{"compound": "Al₄NiLu", "space_group": "No. 63", "method": "r²SCAN", "CIELAB lightness": 81, "CIELAB a*": -1, "CIELAB yellow-blue coordinate b*": -1, "C* value in CIELAB color space": 1}